When Sc4PdAl3 (space group P4/mmm) is calculated with r2SCAN, the density of states at the Fermi energy is 0.37 per eV per atom.